- ThFeSbN in P4/nmm, no. 129: r2SCAN calculated density 8.64 g/cm3, decomposition energy ΔEd (compound minus competing phases) 25 meV atom⁻¹, E_coh 5.56 eV/atom
- RbCaAs in P4/nmm, temperature: 300: Boltzmann equation in r²SCAN mean phonon thermal conductivity at 300 K calculated with the r2SCAN functional 1.6 W m⁻¹ K⁻¹, lowest principal lattice thermal conductivity at 300 K from the phonon Boltzmann equation with r2SCAN force constants 0.87 W m⁻¹ K⁻¹, max-to-min anisotropy ratio of the phonon thermal conductivity at 300 K from r²SCAN BTE calculations 2.29, average phonon linewidth-to-frequency ratio at 300 K from the Boltzmann transport equation with r2SCAN 3.2 %, wave-like tunneling fraction of the lattice thermal conductivity at 300 K from the Boltzmann transport equation with r2SCAN 5 %
- Ca₄Nb₂O₉ in P3, no. 143: r2SCAN net magnetic moment μ 0.00 μ_B/atom
- cubic Laves phase LuCo2 in Fd-3m: r2SCAN calculated density 11.09 g/cm3, decomposition energy ΔEd (compound minus competing phases) -26 meV atom⁻¹, E_coh 4.79 eV/atom, Fermi-level density of states 1.10 per eV per atom
- Ca₂AuSb in Fm3̄m, no. 225: QSGW with the vertex Eg (QSGW with vertex corrections) 0.52 eV, minimum vertical gap Eg,dir at the vertex-corrected QSGW level 0.52 eV
- GeSb in P3̄m1, no. 164: r²SCAN+rVV10, from the optical spectrum plasma frequency of the conduction electrons 8.14 eV
- PdAu₂O₄ in I4₁/a, no. 88: r²SCAN+rVV10 shear elastic modulus 25 GPa, E 64 GPa
- Sr₃Be₄N₄Te in P4/nbm, no. 125: r2SCAN clamped-ion permittivity ε∞ computed with the r2SCAN functional 5.40
- YCoGe₂ in Cmcm, no. 63: r2SCAN calculated density 6.95 g/cm3, decomposition energy ΔEd (compound minus competing phases) 0 meV atom⁻¹, E_coh 4.76 eV/atom, Fermi-level density of states 0.43 per eV per atom
- RbBrCl2 in Pnma: r²SCAN+rVV10 calculated density 3.26 g/cm3, decomposition energy ΔEd (compound minus competing phases) -69 meV atom⁻¹, E_coh 2.53 eV/atom
- NiFeO(AsO₄) in P1̄, no. 2: r²SCAN+U heat of formation -1.52 eV/atom
- BN in F-43m, at 12 GPa: PBEsol Tr(κL)/3 at 300 K 1044 W m⁻¹ K⁻¹, isotropic average of the lattice thermal conductivity tensor at 300 K in the absence of isotopic disorder 2142 W m⁻¹ K⁻¹; vs observed: BN (zincblende, F-43m) at ambient pressure: thermal conductivity 740 W/(m K)
- K₂BrClF₂ in Cmcm, no. 63: r²SCAN+rVV10 mean atomic volume 30.0 Å^3/atom
- MgAu₂O₄ in I4₁/a, no. 88: r2SCAN computed energy band gap 1.86 eV
- PtRhCu₆ in P6̄m2, no. 187: PBEsol lowest zone-centre optic mode frequency (negative when imaginary) 70.62 1/cm, phonon-limited basal-plane resistivity at 300 K 8.712 μΩ·cm, phonon contribution to the c-axis resistivity at 300 K 10.08 μΩ·cm, EPC constant λ 0.158, electronic mean free path ℓ at 300 K 13.62 nm
- Li₆Co₇Al₁₆ in Fm3̄m, no. 225: r2SCAN solar absorptivity of a planar surface 46 %, localized surface plasmon resonance quality factor −ε1/ε2 at 633 nm 0.00, power reflection coefficient at 633 nm 40 %, visible light transmittance of a film 10 nm thick 40 %, absolute reflectance anisotropy between polarizations at 633 nm 0 points, plasma frequency anisotropy ωp,mid/ωp,max along the principal axes 1
- SnP₂S in Pmn2₁, no. 31: optB86b-vdW calculated density 4.15 g/cm3, decomposition energy ΔEd (compound minus competing phases) 59 meV atom⁻¹
- Li₂LaAs in Cmcm, no. 63: r2SCAN computed energy band gap 0.00 eV
- Ti2CN in R-3m: r2SCAN mean atomic volume 9.8 Å^3/atom
- K₃YIr₂O₉ in P3̄m1, no. 164: HSE06 computed smallest valence-to-conduction band separation at the same k-point 1.71 eV, calculated density 6.20 g/cm3
- KSb₂(PO₄)(SO₄)₂ in P1̄, no. 2: r2SCAN (remark: without LO-TO splitting) highest-frequency Γ mode without LO–TO splitting 1271 1/cm
- RbSnCl₃ in Pna2₁, no. 33: r²SCAN+rVV10 heat of formation -1.66 eV/atom
- As in Cmce, sheet, 5 layers: LDA cleavage energy Ecl 0.44 J/m2
- Li₂MoNF₅ in P1, no. 1: r2SCAN calculated density 3.15 g/cm3, decomposition energy ΔEd (compound minus competing phases) 27 meV atom⁻¹, E_coh 4.57 eV/atom